At the r²SCAN level, GaAlSb2 in #115 shows a volume of the conventional unit cell (4 atoms) of 116.9 Å³. According to PET-MAD-S 1.6 (machine-learned potential), RuPtZnAl in #216 has a unit cell volume (16 atoms) of 217.0 Å³ and a volume per atom of 13.56 Å³. According to r²SCAN+rVV10, Ac2CoSi in P63/mmc has a cell volume V of 239.4 Å³ and a number of atoms in the cell of 8. According to PET-OMAD-S (machine-learned potential), Hg3ZnSe2Te2 in #38 has a volume of the conventional unit cell (16 atoms) of 479.0 Å³ and a volume per atom of 29.94 Å³. At the SevenNet-l3i5 (machine-learned potential) level, KRuO3 in #148 shows a unit cell volume (hexagonal axes, Z = 6) of 450.1 Å³. According to PBEsol, In3AlSb3As in Pmm2 has a unit cell volume of 250.8 Å³, a number of atoms in the cell of 8 and a volume per atom of 31.35 Å³. According to PBE+D3(BJ), Zn3P2 in #224 has a unit-cell volume of 179.7 Å³, a number of formula units Z of 2 and a volume per atom of 17.97 Å³. At the r²SCAN level, Zr6MnTe2 in #189 (remark: doubtful) shows a volume of the unit cell (Z = 1) of 194.6 Å³. At the MS-PBEl level, Hf2C in #227 shows a cell volume (48 atoms) of 783.5 Å³ and a volume per atom of 16.32 Å³. According to r²SCAN, Fe2Al13 in #2 has a unit cell volume (15 atoms) of 223.4 Å³ and a volume per atom of 14.89 Å³. At the r²SCAN level, calcite-type TiBO3 shows a cell volume V (hexagonal axes, Z = 6) of 282.0 Å³ and a volume per atom of 9.400 Å³. At the revTPSS level, alpha-Bi2O3 shows a cell volume V (Z = 4) of 329.0 Å³. At the optB88-vdW level, CdPbAs2 in I-42d shows a cell volume V of 503.3 Å³, a number of atoms in the cell of 16 and a volume per atom of 31.46 Å³. At the r²SCAN level, CoGaGe2 in #166 shows a unit cell volume (hexagonal axes, Z = 12) of 798.2 Å³. At the PBEsol level, Nb3Co4Al in P4/mmm shows a unit-cell volume (Z = 1) of 104.4 Å³. At the PBE level, InGa3P2As2 in #1 (remark: doubtful: the cell isn't fully relaxed) shows a cell volume (8 atoms) of 190.5 Å³. According to r²SCAN, Ni4BeAs in Pmn21 has a unit-cell volume (12 atoms) of 126.6 Å³ and a volume per atom of 10.55 Å³. According to mBEEF, CaYIr4 in #216 has a cell volume V (Z = 4) of 417.1 Å³. At the PET-OMat-S (machine-learned potential) level, NbPtAl2 in Cmmm shows a unit cell volume of 126.2 Å³, a number of formula units Z of 2 and a volume per atom of 15.78 Å³. According to PET-OMat-S (machine-learned potential), Ti3Zn5 in Pmmm has a conventional cell volume (8 atoms) of 122.7 Å³. According to PBE+D3(BJ), 3R-WS2 in R3m has a unit-cell volume (hexagonal axes) of 156.2 Å³ and a number of formula units Z of 3. At the HSE06 level, TlLu6Sc5O18 in Pc shows a unit cell volume of 734.4 Å³ and a number of atoms in the cell of 60. At the r²SCAN level, BeCd2S3 in #164 shows a unit cell volume of 105.7 Å³ and a number of atoms in the cell of 6. According to r²SCAN, ScVSi4 in #38 has a volume of the conventional unit cell of 177.0 Å³, a number of atoms in the cell of 12 and a volume per atom of 14.75 Å³.